First-principles data

| Formula | Symmetry | Case | Method | Result | measured |
|---|---|---|---|---|---|
| SrSb2O2(CO3)2 | Ccc2 | - | PBEsol | theoretical density 4.79 g/cc | - |
| Rh3InPb2 | P-6m2, hexagonal | - | r2SCAN+rVV10 | theoretical density 11.48 g/cc; E_coh 4.62 eV per atom; DOS at the Fermi level 0.479 per eV per atom | - |
| WMn2Co4Ga | P4/mmm | - | r²SCAN | theoretical density 10.22 g/cc; E_coh 4.69 eV per atom; DOS at the Fermi level 0.34 per eV per atom | - |
| K2S3 (dipotassium trisulfide) | Cmc2_1, orthorhombic | - | PBEsol | theoretical density 2.22 g/cc | density = 2.102 g/cm³ |
| YNiZn | P6_3/mmc, hexagonal | - | r²SCAN | theoretical density 6.43 g/cc; E_coh 3.80 eV per atom; DOS at the Fermi level 0.626 per eV per atom | - |
| Ti7O6N3 | P-6, hexagonal | without spin polarization | PBE | theoretical density 5.07 g/cc; E_coh 6.70 eV per atom; DOS at the Fermi level 0.41 per eV per atom | - |
| PdSBr | C2/m, monoclinic | - | optB86b-vdW | theoretical density 5.30 g/cc; energy relative to competing phases 16 meV atom⁻¹ | - |
| CaY2Co2 | R-3m, rhombohedral | - | r²SCAN | theoretical density 4.14 g/cc; energy relative to competing phases -2 meV atom⁻¹; E_coh 4.05 eV per atom; DOS at the Fermi level 0.52 per eV per atom | - |
| Li2FeAlO4 | P2/m, monoclinic | - | r2SCAN+U | theoretical density 3.88 g/cc; energy relative to competing phases 32 meV atom⁻¹ | - |
| Cs2SiAs2 | Ibam, orthorhombic | - | r2SCAN+rVV10 | theoretical density 4.22 g/cc; energy relative to competing phases -95 meV atom⁻¹; E_coh 3.12 eV per atom | - |
| MgFeO2(OH) | P3m1, trigonal | - | r2SCAN+rVV10 | theoretical density 3.41 g/cc; E_coh 4.90 eV per atom | - |
| CuCr2Se4 | C2/m | - | r2SCAN+rVV10 | theoretical density 6.10 g/cc; energy relative to competing phases 69 meV atom⁻¹; E_coh 3.84 eV per atom; DOS at the Fermi level 0.38 per eV per atom | CuCr2Se4 (spinel, Fd-3m): density = 5.818 g/cm³ (ceramic, X-ray density) |